r2SCAN+rVV10 predicts that CaNb2F12 in C2, #5 has a hole mass (along b) of 27 m_e.
r2SCAN+rVV10 gives the (101) surface of Ruddlesden-Popper Sr3Fe2O6 in I4/mmm (3.7 Å film) (remark: not the ground state) a net magnetic moment of 0.91 μB per atom.
r2SCAN + spin-orbit coupling gives Fe4Co2GeSi in P-4m2 an orbital moments (spins along c, Co) of 0.038 μB and an orbital moments (spins along a, Co) of 0.039 μB.
r2SCAN meta-GGA gives V3Cr13 in Amm2, #38 a mean Bader basin volume (V) of 11.8 Å³ and a mean Bader basin volume (Cr) of 13.2 Å³.
r2SCAN meta-GGA predicts that PdSnTeSe3 in P21, #4 (-2% axial strain in the [010] direction) has a calculated band gap of 0.33 eV.
r2SCAN meta-GGA predicts that Ba2In2Sn in C2/m, #12 has a bulk modulus of 29 GPa.
HSE06 hybrid DFT predicts that M-type LuTaO4 in C2/c (-1% biaxial strain in the (100) plane) has a calculated smallest direct gap of 5.771 eV, a hole mass (harmonic mean over directions) of 1.783 m_e, an energy relative to the unstrained cell of 2.820 meV/atom and a mean in-plane stress, positive in tension of -3.633 GPa.
r2SCAN meta-GGA predicts that NbCoRuGa in F-43m has a unscreened plasma energy of free electrons of 2.78 eV, a lowest plasmon of 16.04 eV, a sunlight absorbed by an opaque piece of 48 %, a daylight through a 10 nm film of 18 % and a mean interband ε2 from 800 to 2500 nm of 20.